Computed values

Calculations on hexagonal Co₆BP₂ (P-62m) with r2SCAN yield a volume of the conventional unit cell (9 atoms) of 89.28 Å³.
With r2SCAN+rVV10, we obtain for NaLiPd3O4 (Imm2) a volume of the conventional unit cell (18 atoms) of 209.1 Å³ and a volume per atom of 11.62 Å³.
Calculations on TiAl3-type VPd₃ with PBE yield a volume of the conventional unit cell of 117.8 Å³ and a number of atoms in the cell of 8.
Calculations on tetragonal TiNbRhIr (I-4m2) with r2SCAN yield a volume of the conventional unit cell (8 atoms) of 122.9 Å³.
With HISS, we obtain for orthorhombic FePd₂PtNi₄ (Pmmm) a volume of the conventional unit cell (8 atoms) of 108.3 Å³ and a volume per atom of 13.54 Å³.
Calculations on TaNbC2 (I41/amd) with PBEsol yield a volume of the conventional unit cell (16 atoms) of 175.7 Å³ and a volume per atom of 10.98 Å³.
With PBEsol, we obtain for zinc-blende CdS a volume of the conventional unit cell (8 atoms) of 196.8 Å³.
With HSEsol, we obtain for NbMoAl6 (P4/mmm) a volume of the conventional unit cell of 120.3 Å³ and a number of atoms in the cell of 8.
With MACE-MPA-0 (machine-learned potential), we obtain for CoAg (P4/nmm) a volume of the conventional unit cell of 58.69 Å³ and a number of formula units Z of 2.
With r2SCAN+U, we obtain for rhombohedral LiCr₃O₆ (R3) a volume of the conventional unit cell (hexagonal axes, Z = 3) of 280.5 Å³ and a volume per atom of 9.350 Å³.
With r2SCAN+D3(BJ), we obtain for rhombohedral CdBr₂ (R-3m) a volume of the conventional unit cell (hexagonal axes, Z = 6) of 521.3 Å³.
With r2SCAN+rVV10, we obtain for orthorhombic TlAgCu₂Br₄ (I222) a volume of the conventional unit cell (16 atoms) of 436.3 Å³.